Computed values

SnNiAu2 (space group R3m, #160), +3.6% [1-100]/[0001] shear strain; PBEsol+DMFT; Sommerfeld coefficient γ: 7.080 mJ/(mol K²)
Ni7Mo (space group Fm-3m, #225), (001)-plane biaxial strain: -4.5%, cell clamped out of plane; PBEsol+DMFT; Sommerfeld coefficient γ: 24.416 mJ/(mol K²)
Pd2Co3In3 (space group P-62m); PBEsol+DMFT; Sommerfeld coefficient γ: 239.76 mJ/(mol K²)
Co3Ir2Ru2 (space group Cm, #8); PBEsol+DMFT; Sommerfeld coefficient γ: 52.066 mJ/(mol K²)
AlGaTi2 (space group Fm-3m, #225), with the lattice vectors of Sc2GaAl; PBEsol+DMFT; Sommerfeld coefficient γ: 24.100 mJ/(mol K²)
GaTi3C (space group Pm-3m, #221); PBEsol+DMFT; Sommerfeld coefficient γ: 8.485 mJ/(mol K²)
MoSiC2 (space group P63mc, #186); PBEsol+DMFT; Sommerfeld coefficient γ: 2.984 mJ/(mol K²)
Ti2SiC (space group P63/mmc); PBEsol+DMFT; Sommerfeld coefficient γ: 4.692 mJ/(mol K²)
NiCoCaGe2 (space group I-4m2, #119); PBEsol+DMFT; Sommerfeld coefficient γ: 14.695 mJ/(mol K²)
Ti2Ta3CN4 (space group P-6m2, #187), with the lattice vectors of Ta3V2CN4; PBEsol+DMFT; Sommerfeld coefficient γ: 10.14 mJ/(mol K²)
InPdCoHf (space group P-43m, #215); PBEsol+DMFT; Sommerfeld coefficient γ: 13.516 mJ/(mol K²)
V2Sn2CGe3 (space group Pmm2, #25), with the lattice vectors of Sn2Si2CGe3; PBEsol+DMFT; Sommerfeld coefficient γ: 26.624 mJ/(mol K²)
Co4Ir3 (space group I4/mmm, #139); PBEsol+DMFT; Sommerfeld coefficient γ: 96.32 mJ/(mol K²)
AlPtCoTi (space group Pmma, #51); PBEsol+DMFT; Sommerfeld coefficient γ: 6.160 mJ/(mol K²)
Mo2N (space group I41/amd); PBEsol+DMFT; Sommerfeld coefficient γ: 5.778 mJ/(mol K²)
RuVO3 (space group R-3); PBEsol+DMFT; Sommerfeld coefficient γ: 21.005 mJ/(mol K²)
ZnTi2Hf (space group P4/mmm, #123); PBEsol+DMFT; Sommerfeld coefficient γ: 13.300 mJ/(mol K²)
Zn2Nb3Ta3 (space group R32, #155), 1/1 superlattice; PBEsol+DMFT; Sommerfeld coefficient γ: 24.112 mJ/(mol K²)
CoPt2Cu3 (space group Pmmm), +1% biaxial strain in the (001) plane; PBEsol+DMFT; Sommerfeld coefficient γ: 52.170 mJ/(mol K²)
Ni2Mg (space group Pnma, #62), with the lattice vectors of MgPd2; PBEsol+DMFT; Sommerfeld coefficient γ: 17.652 mJ/(mol K²)
VTe4 (space group P4/mcc, #124); PBEsol+DMFT; Sommerfeld coefficient γ: 7.900 mJ/(mol K²)
PdPt4Co (space group P4/mmm, #123); PBEsol+DMFT; Sommerfeld coefficient γ: 76.56 mJ/(mol K²)
ReCrSc2CSi2 (space group P1, #1); PBEsol+DMFT; Sommerfeld coefficient γ: 9.583 mJ/(mol K²)
PdIr4 (space group I4/m, #87); PBEsol+DMFT; Sommerfeld coefficient γ: 13.105 mJ/(mol K²)